crystal & symmetry & functional & result \\
\hline
Cu$_{2}$Si & No. 166 & PBEsol & volume of the conventional unit cell (hexagonal axes, Z = 6) 229.5 Å³; volume per atom 12.75 Å³ \\
ScBrCl$_{2}$ & No. 1 & r2SCAN+D3(BJ) & volume of the conventional unit cell 219.5 Å³; number of atoms in the cell 8; volume per atom 27.44 Å³ \\
GaAlSe3 & Cmc21 & SevenNet-0+D3(BJ) (machine-learned potential) & volume of the conventional unit cell 454.5 Å³; number of atoms in the cell 20 \\
ScHfZnAl & No. 216 & r2SCAN & volume of the conventional unit cell 294.2 Å³; number of atoms in the cell 16; volume per atom 18.39 Å³ \\
Cs$_{3}$BiCl$_{6}$ & No. 87 & r2SCAN+rVV10 & volume of the conventional unit cell (Z = 2) 766.8 Å³ \\
CuAu-ordered InGaSb$_{2}$ & No. 115 & LAK & volume of the conventional unit cell (4 atoms) 136.5 Å³ \\
Hf$_{4}$AuZn & No. 12 & PET-OMat-S (machine-learned potential) & volume of the conventional unit cell 242.4 Å³; number of atoms in the cell 12 \\
fluorite-type AuAl$_{2}$ & - & PBEsol & volume of the conventional unit cell (12 atoms) 216.0 Å³; volume per atom 18.00 Å³ \\